{"formula": "Cs2NaInF6 doped with trivalent chromium at an applied pressure of 2 GPa", "xc": "embedded-cluster CASCI(3,5) on r2SCAN orbitals", "²E doublet excited-state energy [eV]": 1.958, "⁴T_2 Stokes shift [eV]": 0.362, "luminescence photon energy ħω_em [eV]": 1.362}